{"formula": "MgHgSe2", "sg": "#31", "case": "electron transport", "xc": "HSE06 + SOC", "Seebeck coefficient at 900 K (doping 1e+18 per cm³) [μV/K]": -390, "Seebeck coefficient at 900 K (doping 1e+19 per cm³) [μV/K]": -203, "Seebeck coefficient at 900 K (doping 1e+20 per cm³) [μV/K]": -72}
{"formula": "gray As", "case": "electron transport", "xc": "r²SCAN + SOC", "remark": "The undoped crystal's own electrons and holes change the coefficient by 10 μV/K or more up to 10²⁰ per cm³ at 300 K, up to 10²¹ at 600 K and up to 10²¹ at 900 K, and the second set's often at heavier doping and lower temperature too. Those values, of which some even have their sign reversed, hang on the overlap, and on giving electrons and holes the same relaxation time. r2SCAN can close a real gap. HSE06 gives these bands no gap", "Seebeck coefficient at 900 K (doping 1e+18 per cm³) [μV/K]": 17, "Seebeck coefficient at 900 K (doping 1e+19 per cm³) [μV/K]": 16, "Seebeck coefficient at 900 K (doping 1e+20 per cm³) [μV/K]": 12, "Seebeck coefficient at 900 K (doping 1e+21 per cm³) [μV/K]": -56}
{"formula": "MgCrO4", "sg": "#63", "case": "electron transport", "xc": "HSE06 + SOC", "Seebeck coefficient at 900 K (doping 1e+18 per cm³) [μV/K]": -818, "Seebeck coefficient at 900 K (doping 1e+19 per cm³) [μV/K]": -620, "Seebeck coefficient at 900 K (doping 1e+20 per cm³) [μV/K]": -422, "Seebeck coefficient at 900 K (doping 1e+21 per cm³) [μV/K]": -231}
{"formula": "Ag3(NO3)2(N3)", "sg": "#36", "case": "electron transport", "xc": "HSE06 + SOC", "Seebeck coefficient at 900 K (doping 1e+18 per cm³) [μV/K]": -764, "Seebeck coefficient at 900 K (doping 1e+19 per cm³) [μV/K]": -565, "Seebeck coefficient at 900 K (doping 1e+20 per cm³) [μV/K]": -366, "Seebeck coefficient at 900 K (doping 1e+21 per cm³) [μV/K]": -166}